First-principles data

Task: estimate the r²SCAN result for molybdomenite (lead selenite).
Answer: G-modulus 13.5 GPa, Young modulus 36.8 GPa, transverse contraction ratio 0.36, crystal density 6.95 g/cc, bulk modulus B 44.1 GPa and universal elastic anisotropy (AU) 12
When PbSeO3 (P21/m) is measured, the density is 7.08 g/cm³ (monoclinic, X-ray density).